SrMgPd2Al (space group I-4m2) was studied in r²SCAN, where its real part of the relative permittivity at 633 nm equals -14 and its imaginary part of the dielectric function at 633 nm equals 8.9. CaAl6 (space group #125) was studied in r²SCAN, where its real part of the relative permittivity at 633 nm equals -3.3 and its imaginary part of the dielectric function at 633 nm equals 34. IrPt5 (space group #12) was studied in r²SCAN, where its real part of the relative permittivity at 633 nm equals -26 and its imaginary part of the dielectric function at 633 nm equals 24. half-Heusler MgCuSb was studied in r²SCAN, where its real part of the relative permittivity at 633 nm equals 22 and its imaginary part of the dielectric function at 633 nm equals 8.6.